Simulation summary

crystal & symmetry & system & theory & remark & result \\
\hline
CoMoNb2 & P4/mmm, no. 123 & +1.2% uniaxial strain along [001] & GGA-PBEsol & - & electronic DOS in a window of about ±0.2 eV centered on the Fermi energy 0.917 states/eV per atom; average band velocity magnitude at EF 2.832 10⁵ m/s; spin polarisation of the electronic states near the Fermi level 12.07 %; maximum site-projected spin moment 0.731 μ_B; E_strain 1.785 meV per atom; uniaxial stress (tension positive) 3.091 GPa \\
LiMnH2P2O8 & P21212, no. 18 & - & r2SCAN+U & - & electron effective mass mn* (density of states) 4.1 m_e; electron effective density of states (Nc) at room temperature 2.1e+20 cm^-3; separation between the lowest conduction band and the next one of the same spin 0.00 eV; spin splitting between the conduction band edges 2.22 eV; hole mass 2.1 m_e; hole DOS mass mdh 1.5 m_e \\
Al4NPBi2 & Pm, no. 6 & - & r2SCAN meta-GGA & - & ΔEf -0.27 eV per atom \\
V2P3O12 & P-1, no. 2 & - & r2SCAN+U & - & V root mean square displacement (1D RMSD) at 0 K 0.038 Å; P root mean square displacement (1D RMSD) at 0 K 0.040 Å; O root mean square displacement (1D RMSD) at 0 K 0.060 Å \\
NiGeO3 & P21/c, no. 14 & temperature: 300 & Boltzmann equation in PET-OMat, on a structure that the potential relaxed and DFT didn't & - & coherence fraction κC/κL at room temperature (MLIP, BTE) 8.15 %; MLIP-BTE ratio of four-phonon to total scattering for heat-conducting modes at room temperature 4.4 %; Λ at κ_cum/κL = 0.5 (MLP-based phonon BTE, 300 K) 51.4 nm; κL along a at room temperature (MLIP, BTE) 5.94 W/m-K; κL along b at room temperature (BTE, MLIP) 5.22 W/m-K; MLIP-based BTE lattice thermal conductivity along c at room temperature 7.91 W/m-K \\
C15 Co2Zr & Fd-3m, no. 227 & - & SCAN & - & electronic DOS in a window of about ±0.4 eV centered on the Fermi energy 1.198 states/eV per atom \\
indium monosulfide & R-3m, no. 166 & - & HSE06 hybrid DFT & - & ε∞ 5.95; refractive index 2.44; n_max − n_min 0.138; sub-bandgap reflectance 0.175; optical polarizability 7.86 Å³ per formula unit \\
GdK3Sb2O6 & P-3m1, no. 164 & - & r2SCAN meta-GGA & - & mean atomic volume 19.0 Å³/atom \\
CeAc2N3 & Cmc21 & - & r2SCAN meta-GGA & - & effective mass of electrons 0.85 m_e \\
Ti2Ni2BaO7 & I4/mmm, no. 139 & - & HISS & not the ground state & maximum site-projected spin moment 1.756 μ_B \\
Ta4MnS8 & P63/mmc, no. 194 & - & r2SCAN meta-GGA & - & Mn root mean square displacement (1D RMSD) at 298 K 0.091 Å; Ta root mean square displacement (1D RMSD) at 298 K 0.066 Å; S root mean square displacement (1D RMSD) at 298 K 0.074 Å \\
(11-20) ZrY3O6 surface & R-3, no. 148 & - & r2SCAN+rVV10 & - & surface energy per unit area 1.29 J/m² \\
P-6m2 InSe(0001)/P-3m1 La2O2S(0001) interface & - & - & r2SCAN+rVV10 with HSE06 band edges & - & valence band offset ΔEv (positive if lower in La2O2S) -0.18 eV; conduction band offset ΔEc (positive if lower in La2O2S) -3.16 eV \\
Sc4Ru3Pt & R-3m & - & r2SCAN meta-GGA & - & ΔEf -0.83 eV per atom \\
YGe contact on β-Ga2O3(-201) & - & - & r2SCAN meta-GGA & - & interfacial energy per unit area (γ_int) -4.35 J/m² \\
Ba3CoSb2O9 & P-3m1 & - & r2SCAN+U and PBEsol+U & - & ωLO,max 711 cm⁻¹ \\